## RbSbSeO6 (space group P312, No. 149)
r2SCAN results
electron density of states mass: 0.60 m_e
effective density of conduction states at 300 K: 1.2e+19 per cm³
distance to the next conduction band: 2.37 eV
hole mass: 17 m_e
hole density of states mass: 29 m_e
effective density of valence states at 300 K: 3.9e+21 per cm³

## C14H10N4O6Zn (space group P-1, No. 2)
r2SCAN+rVV10 results
electron density of states mass: 2.2 m_e
effective density of conduction states at 300 K: 8e+19 per cm³
distance to the next conduction band: 0.03 eV
hole density of states mass: 18 m_e
effective density of valence states at 300 K: 1.9e+21 per cm³
distance to the next valence band: 0.15 eV

## potassium strontium carbonate fluoride (space group P-6m2, No. 187)
r2SCAN results
electron density of states mass: 0.62 m_e
effective density of conduction states at 300 K: 1.2e+19 per cm³
distance to the next conduction band: 1.74 eV
hole mass: 2.1 m_e
hole density of states mass: 5.2 m_e
effective density of valence states at 300 K: 3e+20 per cm³

## NdTbO2(CN2) (space group P3m1, No. 156)
r2SCAN results
electron density of states mass: 0.86 m_e
effective density of conduction states at 300 K: 2e+19 per cm³
distance to the next conduction band: 1.06 eV
hole mass: 3.0 m_e
hole density of states mass: 7.6 m_e
effective density of valence states at 300 K: 5.3e+20 per cm³